Computed values

According to PET-MAD-S 1.6 (machine-learned potential), a (001)-oriented SrH4N2 surface (I41/amd) (8.2-Å-thick slab) has a surface energy σ of 0.4 J m-2.

At the r2SCAN meta-GGA level, Pd12InSb3 (P4/mmm) shows a Fermi-level density of states of 0.47 per eV per atom.

At the r2SCAN meta-GGA level, Al2Ga2Sr2TeS7 (Cm) (under uniaxial strain of -2.4% in the [100] direction) shows a mean strain normal to the load axis of 0.513 %.

According to r2SCAN+rVV10, a-GeSiTeSe (atomic ratio Ge:Si:Te:Se = 5:15:45:35) (remark: a learned potential made the glass; the alloy has partly unmixed; this method failed its lab check; its conductivities tend to be low) has an Allen–Feldman thermal conductivity κAF at T = 600 K of 0.120 W/mK.

According to r2SCAN with HSE06 band edges, Li incorporated on the Cd sublattice (Li_Cd) in zinc-blende CdS (at the chemical potential limit most favorable to the defect) (remark: further charges may be stable) has a defect formation energy at the valence band maximum (q = +1) of 0.88 eV and a defect formation energy at the valence band maximum (q = -1) of 1.50 eV.

According to r2SCAN+rVV10, V2O5 (P4/n) has a G of 38 GPa and an elastic modulus of 86 GPa.

At the r2SCAN+D3(BJ) level, CuAuLa2 (Pmc21) shows a near-Fermi-level density of states (DOS, window half-width ≈ 0.2 eV) of 0.662 states/eV per atom.

At the r2SCAN+rVV10 level, Cu(001) on Sr-ended SrHfO3(010) (orthorhombic perovskite structure) shows a separation between the metal and substrate slabs of 2.32 Å.

At the r2SCAN meta-GGA level, Ba3Zn2Ga3 (Cmcm) shows a principal component of the electric field gradient at the zinc site of -3.80 ×10²¹ V/m², an EFG asymmetry parameter η at the Zn site of 0.50, a magnitude of CQ(Zn) of 11.2 MHz and a highest nuclear quadrupole resonance frequency of zinc of 3.22 MHz.

According to r2SCAN+rVV10 with HSE06 band edges, trigonal MgAl2C2 (0001) covered by TaN (11-20) (P-6m2) (remark: this method failed a lab check: a barrier's change between two metals on one substrate) has an n-type SBH of 1.47 eV and a p-type SBH of 1.05 eV.

At the TM level, NbTa5CN2 (P3m1) (remark: doubtful: it includes the strain energy of another functional's geometry) shows a formation energy of -0.8 eV/atom.

At the SOGGA level, ZnIr3 (I4/mmm) shows a near-Fermi-level density of states (DOS, window half-width ≈ 0.4 eV) of 0.639 states/eV per atom.